Computed values

Compound & Symmetry & Functional & Remark & Result \\
\hline
KPb & P4/mmm & GGA-PBE & - & volume of the conventional unit cell (2 atoms) 72.39 Å³ \\
corundum-type Mg4Ta2O9 & P-3c1 & SevenNet-0 (machine-learned potential) & - & cell volume V (30 atoms) 334.1 Å³; volume per atom 11.14 Å³ \\
CdZn3W4O16 & P2 & PET-OMAD-S (machine-learned potential) & - & unit-cell volume (24 atoms) 272.2 Å³; volume per atom 11.34 Å³ \\
CdHgSSe & R3m, rhombohedral & r²SCAN & - & unit cell volume (hexagonal axes) 660.3 Å³; number of formula units Z 6; volume per atom 27.51 Å³ \\
NbTlPb$_{2}$O$_{6}$ & Amm2, orthorhombic & MACE-MPA-0 (machine-learned potential) & - & volume of the unit cell (20 atoms) 331.3 Å³; volume per atom 16.57 Å³ \\
Rb2NaAuH6 & I4/mmm & TPSSh & - & unit cell volume 361.1 Å³; number of atoms in the cell 20 \\
Mn$_{6}$V$_{3}$Nb$_{2}$Ta & Cmmm, orthorhombic & MACE-MPA-0 (machine-learned potential) & - & volume of the conventional unit cell 316.3 Å³; number of atoms in the cell 24 \\
Mg$_{3}$Ag$_{2}$Li$_{3}$Na$_{4}$Te$_{8}$ & P3m1, trigonal & r²SCAN & - & volume of the unit cell 559.0 Å³; number of formula units Z 1 \\
Al$_{7}$P$_{4}$As$_{2}$Sb & R3m, rhombohedral & GGA-PBEsol & - & cell volume V (hexagonal axes, Z = 3) 933.6 Å³ \\
Na2MnSnI6 & R3 & vdW-DF-C09 & - & volume of the unit cell (hexagonal axes) 1074 Å³; number of atoms in the cell 30 \\
CuAu-I AlGaAs$_{2}$ & - & GGA-PBEsol & - & unit cell volume 91.33 Å³; number of atoms in the cell 4; volume per atom 22.83 Å³ \\
Sc$_{6}$As$_{2}$S & C2/m, monoclinic & GGA-PBEsol & - & unit cell volume 353.8 Å³; number of atoms in the cell 18 \\
Pd$_{6}$MnV & P4/mmm, tetragonal & r²SCAN & - & volume of the conventional unit cell 117.7 Å³; number of formula units Z 1 \\
NiAs-type CrTe & - & SevenNet-0 (machine-learned potential) & - & unit cell volume (4 atoms) 93.37 Å³ \\
InN & - & PET-OMat-S+D3(BJ) (machine-learned potential) & - & conventional cell volume (4 atoms) 63.00 Å³ \\
ZnAg$_{2}$SiSe$_{2}$S$_{2}$ & C2, monoclinic & optB86b-vdW & - & conventional cell volume (16 atoms) 357.6 Å³ \\
RbMg2AsS & I-4m2 & GGA-PBE & - & unit-cell volume (10 atoms) 310.7 Å³ \\
AlInZnS$_{4}$ & I$\bar{4}$, tetragonal & rev-vdW-DF2 & - & unit cell volume 314.3 Å³; number of formula units Z 2; volume per atom 22.45 Å³ \\
HfCa$_{2}$O$_{4}$ & Pbam, orthorhombic & r²SCAN & - & conventional cell volume (14 atoms) 183.6 Å³ \\
PbFCl-type LaSF & - & r²SCAN+rVV10 & - & unit cell volume 113.2 Å³; number of formula units Z 2 \\
Zn$_{2}$Cu$_{4}$Y & I4/mmm, tetragonal & GGA-PBEsol & - & cell volume V (Z = 2) 198.3 Å³; volume per atom 14.16 Å³ \\
Co$_{2}$MoTi$_{2}$Si$_{3}$ & Cmcm, orthorhombic & SevenNet-l3i5 (machine-learned potential) & - & cell volume 425.9 Å³; number of atoms in the cell 32; volume per atom 13.31 Å³ \\
Sr3Pb2Ti6SnO18 & P3m1 & r²SCAN & - & volume of the conventional unit cell (30 atoms) 368.1 Å³ \\
SnCoSc & I4/mmm, tetragonal & r²SCAN & - & conventional cell volume (12 atoms) 228.0 Å³ \\
beta-GaSe & P6$_{3}$/mmc, hexagonal & PBE+D3(BJ) & - & volume of the conventional unit cell 196.2 Å³; number of atoms in the cell 8 \\
NiCoF$_{4}$ & P2$_{1}$/c, monoclinic & SevenNet-l3i5 (machine-learned potential) & - & cell volume V (12 atoms) 142.6 Å³; volume per atom 11.88 Å³ \\
PdHfMgLi & P4/nmm, tetragonal & r²SCAN & - & unit cell volume (Z = 2) 151.0 Å³ \\
Sn$_{2}$NiCoCu$_{4}$ & Amm2, orthorhombic & DFT-LDA & - & cell volume V (Z = 2) 206.2 Å³ \\
rutile SnO$_{2}$ & P4$_{2}$/mnm, tetragonal & PET-OMat-S (machine-learned potential) & - & unit cell volume 75.76 Å³; number of formula units Z 2; volume per atom 12.63 Å³ \\
AgMn$_{4}$C$_{2}$As & P$\bar{6}$m2, hexagonal & HISS & doubtful & unit-cell volume (Z = 1) 114.7 Å³ \\
Cu$_{2}$BeGeSe$_{3}$S & Cm, monoclinic & r²SCAN+rVV10 & - & cell volume (Z = 2) 307.5 Å³; volume per atom 19.22 Å³ \\
Rb$_{2}$CO$_{3}$ & P2$_{1}$/c, monoclinic & r²SCAN & - & unit cell volume 431.3 Å³; number of formula units Z 4 \\